Simulation summary

| compound | space group | theory | remark | result | measured |
|---|---|---|---|---|---|
| Fe3InGe2 | P6/mmm | r2SCAN | - | ρ_calc 7.61 g/cm³; E_compound − E_competing phases 58 meV/atom; cohesive energy of the solid 4.02 eV atom⁻¹; N(E_F) 0.35 per eV per atom | - |
| rhodium boride RhB | No. 187 | r2SCAN | - | ρ_calc 9.09 g/cm³; cohesive energy of the solid 6.07 eV atom⁻¹; N(E_F) 0.352 per eV per atom | - |
| non-crystalline SiO2-doped In2O3 (18.2 mol% SiO2) | - | r2SCAN+rVV10 | a learned potential made the glass | density d 6.47 g/cm³ | - |
| vanadium arsenide VAs | No. 194 | r2SCAN+rVV10 | - | ρ_calc 6.33 g/cm³; E_compound − E_competing phases 114 meV/atom; cohesive energy of the solid 4.55 eV atom⁻¹; N(E_F) 0.31 per eV per atom | VAs (Pnma): density 6.28 g/cm³ |
| Sr3LaAl8 | Cmcm | r2SCAN | - | ρ_calc 3.45 g/cm³; E_compound − E_competing phases 18 meV/atom; cohesive energy of the solid 3.51 eV atom⁻¹; N(E_F) 0.31 per eV per atom | - |
| RbHCl2 | No. 140 | r2SCAN+rVV10 | - | ρ_calc 2.59 g/cm³; E_compound − E_competing phases -21 meV/atom; cohesive energy of the solid 2.95 eV atom⁻¹ | - |
| vanadium oxide V2O5 | No. 82 | r2SCAN+rVV10 | - | ρ_calc 3.76 g/cm³; cohesive energy of the solid 5.90 eV atom⁻¹ | V2O5 (Pmmn): density 3.35 g/cm³ (298 K); V2O5 (orthorhombic, Pmmn): cohesive energy 3802 kJ/mol (atomization energy at 0 K) |
| potassium gold oxide KAuO2 | No. 53 | r2SCAN | - | ρ_calc 6.85 g/cm³; E_compound − E_competing phases 99 meV/atom; cohesive energy of the solid 3.31 eV atom⁻¹ | KAuO2 (Pmmm): density 7.06 g/cm³ (X-ray powder diffraction) |
| barium copper silicide Ba2Cu5Si2 | No. 12 | r2SCAN | - | ρ_calc 5.40 g/cm³; E_compound − E_competing phases 153 meV/atom; cohesive energy of the solid 3.76 eV atom⁻¹; N(E_F) 0.48 per eV per atom | - |
| Co6Pd2C | P4/mmm | r2SCAN | - | ρ_calc 9.09 g/cm³; E_compound − E_competing phases 209 meV/atom; cohesive energy of the solid 4.71 eV atom⁻¹; N(E_F) 0.53 per eV per atom | - |
| scandium zirconium oxide Sc4ZrO | No. 15 | r2SCAN | - | ρ_calc 3.99 g/cm³; E_compound − E_competing phases 25 meV/atom; cohesive energy of the solid 5.16 eV atom⁻¹; N(E_F) 0.92 per eV per atom | - |
| Mg3CrO4(SO4)2 | I41/amd | r2SCAN | - | ρ_calc 3.34 g/cm³; cohesive energy of the solid 4.79 eV atom⁻¹ | - |
| Ca-Pb-Sn compound CaPb6Sn2 | No. 71 | r2SCAN | - | ρ_calc 9.31 g/cm³; E_compound − E_competing phases 112 meV/atom; cohesive energy of the solid 2.91 eV atom⁻¹; N(E_F) 0.51 per eV per atom | - |
| MgNiFeRuO6 | No. 146 | r2SCAN | - | ρ_calc 5.49 g/cm³; cohesive energy of the solid 5.08 eV atom⁻¹ | - |
| Mg-Al-Bi compound Mg14AlBi | No. 187 | r2SCAN | - | ρ_calc 2.66 g/cm³; E_compound − E_competing phases 47 meV/atom; cohesive energy of the solid 1.87 eV atom⁻¹; N(E_F) 0.35 per eV per atom | - |
| Ba4AgMo5O20 | I41/a | r2SCAN+U | - | ρ_calc 5.06 g/cm³; E_compound − E_competing phases 40 meV/atom | - |